{"compound": "Zr6Pt7Al16", "space_group": "Fm-3m", "method": "DFT (r2SCAN)", "elastic tensor component C11 [GPa]": 262, "elastic tensor component C12 [GPa]": 107, "elastic tensor component C44 [GPa]": 106}
{"compound": "KLiTcCl6", "space_group": "P-31c", "method": "r²SCAN+rVV10", "elastic tensor component C11 [GPa]": 35.3, "elastic tensor component C12 [GPa]": 14.6, "elastic tensor component C13 [GPa]": 13.6, "elastic tensor component C33 [GPa]": 18.9, "elastic tensor component C44 [GPa]": 10.6, "elastic tensor component C15 [GPa]": 5.5}
{"compound": "BiPd2Se3", "space_group": "P-3m1", "method": "DFT (r2SCAN)", "elastic tensor component C11 [GPa]": 79.3, "elastic tensor component C12 [GPa]": 51.1, "elastic tensor component C13 [GPa]": 46.1, "elastic tensor component C33 [GPa]": 74.3, "elastic tensor component C44 [GPa]": 31.7, "elastic tensor component C14 [GPa]": 4.9}
{"compound": "NaBS2", "space_group": "R-3c", "method": "DFT (r2SCAN)", "elastic tensor component C11 [GPa]": 35.8, "elastic tensor component C12 [GPa]": 23.6, "elastic tensor component C13 [GPa]": 13.9, "elastic tensor component C33 [GPa]": 27.7, "elastic tensor component C44 [GPa]": 6.5, "elastic tensor component C14 [GPa]": 1.1}
{"compound": "Sr10Fe5WMo4O30", "space_group": "P-1", "method": "r²SCAN+U", "elastic tensor component C11 [GPa]": 247, "elastic tensor component C12 [GPa]": 133, "elastic tensor component C13 [GPa]": 88.0, "elastic tensor component C22 [GPa]": 251, "elastic tensor component C23 [GPa]": 135, "elastic tensor component C33 [GPa]": 243}
{"compound": "NH4Al(BH4)4 (ammonium aluminium borohydride)", "space_group": "Fddd", "method": "r²SCAN+rVV10", "elastic tensor component C44 [GPa]": 6.4, "elastic tensor component C55 [GPa]": 6.9, "elastic tensor component C66 [GPa]": 5.9}
{"compound": "BiTaO4 (bismuth tantalate)", "space_group": "Pnna", "method": "DFT (r2SCAN)", "elastic tensor component C44 [GPa]": 43.2, "elastic tensor component C55 [GPa]": 51.6, "elastic tensor component C66 [GPa]": 33.5}
{"compound": "Ba(AsF6)F", "space_group": "P-1", "method": "DFT (r2SCAN)", "elastic tensor component C45 [GPa]": 1.2, "elastic tensor component C46 [GPa]": 1.2, "elastic tensor component C56 [GPa]": 2.2}
{"compound": "Ca2YNbO6", "space_group": "C2/m", "method": "DFT (r2SCAN)", "elastic tensor component C46 [GPa]": -1.9}
{"compound": "PdCrTe4", "space_group": "P2/m", "method": "r²SCAN+rVV10", "elastic tensor component C46 [GPa]": 6.9}
{"compound": "alumohydrocalcite (CaAl2(CO3)2(OH)4·4H2O)", "method": "r²SCAN+rVV10", "elastic tensor component C24 [GPa]": 1.8, "elastic tensor component C25 [GPa]": -1.1, "elastic tensor component C26 [GPa]": 2.6, "elastic tensor component C34 [GPa]": 1.9, "elastic tensor component C35 [GPa]": -5.3, "elastic tensor component C36 [GPa]": 3.7}
{"compound": "KSnPS4", "space_group": "P21/c", "method": "DFT (r2SCAN)", "elastic tensor component C11 [GPa]": 14.5, "elastic tensor component C12 [GPa]": 5.0, "elastic tensor component C13 [GPa]": 4.1, "elastic tensor component C22 [GPa]": 25.7, "elastic tensor component C23 [GPa]": 13.0, "elastic tensor component C33 [GPa]": 17.9}
{"compound": "Sr2Mn(BO3)2", "space_group": "C2/m", "method": "r²SCAN+U", "elastic tensor component C11 [GPa]": 215, "elastic tensor component C12 [GPa]": 74.2, "elastic tensor component C13 [GPa]": 60.5, "elastic tensor component C22 [GPa]": 256, "elastic tensor component C23 [GPa]": 57.6, "elastic tensor component C33 [GPa]": 141}
{"compound": "EuMgPb", "space_group": "Pnma", "method": "DFT (r2SCAN)", "elastic tensor component C11 [GPa]": 68.0, "elastic tensor component C12 [GPa]": 22.3, "elastic tensor component C13 [GPa]": 17.2, "elastic tensor component C22 [GPa]": 78.3, "elastic tensor component C23 [GPa]": 33.7, "elastic tensor component C33 [GPa]": 57.0}
{"compound": "Sr3UN4", "space_group": "P2/c", "method": "DFT (r2SCAN)", "elastic tensor component C11 [GPa]": 184, "elastic tensor component C12 [GPa]": 55.3, "elastic tensor component C13 [GPa]": 59.3, "elastic tensor component C22 [GPa]": 207, "elastic tensor component C23 [GPa]": 62.4, "elastic tensor component C33 [GPa]": 208}
{"compound": "GaSnON", "space_group": "Pca21", "method": "r²SCAN+rVV10", "elastic tensor component C11 [GPa]": 145, "elastic tensor component C12 [GPa]": 11.6, "elastic tensor component C13 [GPa]": 30.9, "elastic tensor component C22 [GPa]": 46.0, "elastic tensor component C23 [GPa]": 14.2, "elastic tensor component C33 [GPa]": 180}
{"compound": "YMg5In6", "space_group": "Immm", "method": "DFT (r2SCAN)", "elastic tensor component C11 [GPa]": 87.0, "elastic tensor component C12 [GPa]": 37.1, "elastic tensor component C13 [GPa]": 26.6, "elastic tensor component C22 [GPa]": 73.8, "elastic tensor component C23 [GPa]": 42.8, "elastic tensor component C33 [GPa]": 79.4}
{"compound": "Ca8AgZn2", "space_group": "C2/m", "method": "DFT (r2SCAN)", "elastic tensor component C44 [GPa]": 16.0, "elastic tensor component C55 [GPa]": 7.9, "elastic tensor component C66 [GPa]": 14.3, "elastic tensor component C15 [GPa]": -2.9, "elastic tensor component C25 [GPa]": 0.2, "elastic tensor component C35 [GPa]": -1.4}
{"compound": "Y4Au3Zn", "space_group": "Pmm2", "method": "DFT (r2SCAN)", "remark": "elastically unstable", "elastic tensor component C11 [GPa]": 96.4, "elastic tensor component C12 [GPa]": 65.7, "elastic tensor component C13 [GPa]": 62.0, "elastic tensor component C22 [GPa]": 121, "elastic tensor component C23 [GPa]": 72.2, "elastic tensor component C33 [GPa]": 129}
{"compound": "C10H8BrNO2", "space_group": "P-1", "method": "r²SCAN+rVV10", "elastic tensor component C11 [GPa]": 14.1, "elastic tensor component C12 [GPa]": 12.8, "elastic tensor component C13 [GPa]": 12.7, "elastic tensor component C22 [GPa]": 34.5, "elastic tensor component C23 [GPa]": 8.1, "elastic tensor component C33 [GPa]": 16.2}
{"compound": "ZnMnGa4Se8", "space_group": "P-4", "method": "r²SCAN+rVV10", "elastic tensor component C11 [GPa]": 63.8, "elastic tensor component C12 [GPa]": 30.3, "elastic tensor component C13 [GPa]": 36.5, "elastic tensor component C33 [GPa]": 68.1, "elastic tensor component C44 [GPa]": 36.2, "elastic tensor component C66 [GPa]": 32.7}
{"compound": "Ba3Au4Ge4", "space_group": "Immm", "method": "DFT (r2SCAN)", "elastic tensor component C44 [GPa]": 29.3, "elastic tensor component C55 [GPa]": 26.1}
{"compound": "LuCuIn", "space_group": "P-62m", "method": "DFT (r2SCAN)", "elastic tensor component C11 [GPa]": 157, "elastic tensor component C12 [GPa]": 41.8, "elastic tensor component C13 [GPa]": 78.3, "elastic tensor component C33 [GPa]": 102, "elastic tensor component C44 [GPa]": 77.4}
{"compound": "CaLaIrCu", "space_group": "Amm2", "method": "DFT (r2SCAN)", "elastic tensor component C44 [GPa]": 29.9, "elastic tensor component C55 [GPa]": 31.1, "elastic tensor component C66 [GPa]": 29.3}
{"compound": "LaMg4Zn2", "space_group": "Cmmm", "method": "DFT (r2SCAN)", "elastic tensor component C44 [GPa]": 40.7, "elastic tensor component C55 [GPa]": 35.3, "elastic tensor component C66 [GPa]": 38.9}
{"compound": "K3Ho(PO4)2", "space_group": "P21/m", "method": "DFT (r2SCAN)", "elastic tensor component C44 [GPa]": 33.7, "elastic tensor component C55 [GPa]": 33.9, "elastic tensor component C66 [GPa]": 25.0, "elastic tensor component C15 [GPa]": 2.4, "elastic tensor component C25 [GPa]": 4.3, "elastic tensor component C35 [GPa]": 5.5}
{"compound": "CsSbBrF3", "space_group": "P-1", "method": "DFT (r2SCAN)", "elastic tensor component C24 [GPa]": 0.3, "elastic tensor component C25 [GPa]": -0.5, "elastic tensor component C26 [GPa]": 0.3, "elastic tensor component C34 [GPa]": -1.8, "elastic tensor component C35 [GPa]": -0.8, "elastic tensor component C36 [GPa]": -1.0}
{"compound": "WNi4Pt3", "space_group": "C2/m", "method": "DFT (r2SCAN)", "elastic tensor component C44 [GPa]": 132, "elastic tensor component C55 [GPa]": 87.7, "elastic tensor component C66 [GPa]": 141, "elastic tensor component C15 [GPa]": -43.5, "elastic tensor component C25 [GPa]": -2.0, "elastic tensor component C35 [GPa]": 12.9}
{"compound": "C4H7K3O12P2", "space_group": "P-1", "method": "r²SCAN+rVV10", "elastic tensor component C45 [GPa]": -2.8, "elastic tensor component C46 [GPa]": -1.6, "elastic tensor component C56 [GPa]": -0.7}
{"compound": "Y2Ni2Si", "space_group": "C2/c", "method": "DFT (r2SCAN)", "elastic tensor component C46 [GPa]": 8.1}
{"compound": "Mg14TiVO16", "space_group": "Pmmm", "method": "r²SCAN+U", "elastic tensor component C44 [GPa]": 133, "elastic tensor component C55 [GPa]": 146, "elastic tensor component C66 [GPa]": 133}
{"compound": "ZnBeS2", "space_group": "Cm", "method": "DFT (r2SCAN)", "elastic tensor component C11 [GPa]": 172, "elastic tensor component C12 [GPa]": 38.1, "elastic tensor component C13 [GPa]": 52.4, "elastic tensor component C22 [GPa]": 158, "elastic tensor component C23 [GPa]": 59.9, "elastic tensor component C33 [GPa]": 156}